Compound  Space group  System  Functional  Remark  Result
VB(101) (CrB type)/Au(111) interface  -  -  r2SCAN+rVV10  -  work of separation 2.74 J/m²; work of adhesion (at most twice the metal's surface energy) 2.45 J/m²; contact angle 0 degrees; spacing 1.83 Å
Fe1 Hf1 Ru1 Si1  F-43m, no. 216  -  r2SCAN  -  largest shear thickness coupling k2 0.2 %; largest clamped film e31f 0.34 C/m²; largest harvesting figure 0.27 GPa
K2SrTa2O7  I4/mmm  -  HSE06  -  calculated least direct gap 4.10 eV
KLiY2Ge2S6  P-1  -  r2SCAN+rVV10  -  magnetic moment 0.00 μB/atom
Zr2ON2  P1  S on N's site, site 1a at 0.49 0.8 0.52, in the growth that favours it most  r2SCAN with HSE06 band edges  -  formation energy with Fermi level at valence band top (charge +1) 0.23 eV; formation energy with Fermi level at valence band top (charge 0) 2.87 eV
Ag2 Al1 Au1  C2/m, no. 12  -  r2SCAN  -  interband ε2 (0.5 eV) 47; interband ε2 (0.75 eV) 35; interband ε2 (1 eV) 22; interband ε2 (1.25 eV) 17; interband ε2 (1.5 eV) 11; interband ε2 (2 eV) 12
Mn3 Pd12 Zr1  P4/mmm, no. 123  -  PBEsol  -  volume 14.7 Å³/atom
Au1 Ge3 Ni4 Y2  P-4m2, no. 115  -  r2SCAN  -  field gradient Vzz (Y) 1.67 ×10²¹ V/m²; field gradient's asymmetry (Y) 0.68
Co5 La1 P3  Cmcm, no. 63  neutral vacant phosphorus site, Wyckoff position 8f (0, 0.38, 0.54), in the P-rich limit  r2SCAN  -  unrelaxed formation energy 4.37 eV; change of net moment 0.8 μB
Bi2 Te1  P-3m1, no. 164  antimony-on-bismuth substitution (site 2 of 3), 1 of 24 replaced  r2SCAN+D3(BJ)  -  substitution energy 0.36 eV
V12FeGe3  Pmmm  -  r2SCAN  -  magnetisation 0.040 T; spin polarisation at Fermi level -9 %
H1 Na1 S1  P21/m, no. 11  -  r2SCAN  -  electrons per atom (filled shells, H 1s) 0.5; band centre from the valence band top (filled shells, H 1s) -4.46 eV; electrons per atom (filled shells, S 3p) 5.0; band centre from the valence band top (filled shells, S 3p) -1.57 eV
Fe3CrSn2(PO4)6  R3  -  r2SCAN+U shifted to the HSE06 gap  -  refractive index at 589 nm (across c) 1.93; refractive index at 589 nm (along c) 2.00
La1 Pt2 Y3  Pmc21, no. 26  -  r2SCAN  -  width of hyperbolic range 0.00 eV; mean interband ε2 from 800 to 2500 nm 32
Al1 N1 O1 Zn1  Pca21, no. 29  -  r2SCAN  -  elastic constant (C11) 307 GPa; elastic constant (C12) 127 GPa; elastic constant (C13) 102 GPa; elastic constant (C22) 303 GPa; elastic constant (C23) 103 GPa; elastic constant (C33) 315 GPa
Al1 Au5  P-62m, no. 189  -  HSE12s  -  calculated band gap 0.00 eV
Ga1 In1 S1 Te1  P-3m1, no. 164  -1.5% (0001) biaxial strain  HSE06+D3(BJ)  -  calculated band gap 0.38 eV
Ag1 Br1 I2 Rb4  P2/m, no. 10  -  r2SCAN+rVV10 shifted to the HSE06 gap  -  calculated onset above band gap 0.00 eV; onset of direct absorption at 10 per μm 2.69 eV; direct absorption at 589 nm 0.00 per μm; efficiency of an ideal solar cell 0.5 μm thick by direct absorption 11.7 %
Li6MgBr2Cl6  Fm-3m  -  HSE06  -  calculated band gap 7.08 eV
Al1 Au1  P21/m, no. 11  -  r2SCAN  -  interband ε2 (3 eV) 20; interband ε2 (5 eV) 4.8
Pd8 Sb2 Sn1  C2/m, no. 12  -  r2SCAN  -  resistivity times mean free path along worst axis 18.3 ×10⁻¹⁶ Ω m²
Hg1 Mg1 P4 Sn2  I-4, no. 82  vacant magnesium site  r2SCAN+rVV10 with HSE06 band edges  further charges may be stable  unpaired electrons (charge +2) 0.00; unpaired electrons (charge +1) 1; unpaired electrons (charge -2) 0.00
Eu1 H6 N3 Rb1  C2/c, no. 15  -  r2SCAN  -  magnetisation 0.57 T; spin polarisation at Fermi level 82 %
Cu2 Ge2 La1 Mg1  P-3m1, no. 164  -  r2SCAN  -  reflectance (450 nm) 45 %; reflectance (550 nm) 44 %; reflectance (633 nm) 46 %; reflectance (650 nm) 47 %
Ag1 Au1 Cs6 S2  P-6m2, no. 187  -  TM  -  hole mass (harmonic mean over directions) 2.786 m_e
Fe8 Pt1 Ti3  P3m1, no. 156  -  r2SCAN with spin–orbit coupling  -  magnetic anisotropy constant -1.35 MJ/m³; magnetic anisotropy energy -0.17 meV per magnetic atom; spin magnetisation 1.19 T
Al1 Ni1 Zr2  P-1, no. 2  -  r2SCAN  -  formation energy -0.47 eV/atom
Ba1 O8 Pt4  R-3m, no. 166  -  SCAN  doubtful: a missing or small moment may come from starting with too little spin, or none  density of states within about 0.4 eV of the Fermi level 0.635 states/eV per atom
N1 Zn1 Zr2  P63/mmc, no. 194  -  r2SCAN  -  elastic constant (C11) 274 GPa; elastic constant (C12) 83.4 GPa; elastic constant (C13) 74.9 GPa; elastic constant (C33) 226 GPa; elastic constant (C44) 67.5 GPa
In2AlN3  Cmc21  Mg on Al's site  r2SCAN, against HSE06's band edges  -  defect's acceptor level, above the valence-band top 0.50 eV; defect's deepest level, from the nearer band edge 0.50 eV
Al2 Co1 Ir1  Fm-3m, no. 225  -  LDA  -  density of states within about 0.2 eV of the Fermi level 0.426 states/eV per atom; mean Fermi velocity 3.518 10⁵ m/s
Pd3 Te2  Ibam, no. 72  -  r2SCAN  -  states at Fermi level with spin-orbit coupling 0.61 per eV per atom